First-principles data

r2SCAN, quasi-harmonic to first order predicts that Mg1 N2 Zr1 (I4$_{1}$/amd, No. 141) has a r2SCAN-calculated average linear thermal expansivity at T = 300 K of 9.6 ppm/°C, an average linear thermal expansion coefficient from 300 to 1000 K calculated with r2SCAN of 11.0 ppm/°C, a mode-averaged Grüneisen parameter at 300 K calculated with the r²SCAN functional of 1.96 and a thermal pressure coefficient αK_T at 300 K calculated with r²SCAN of 5.42 MPa/K.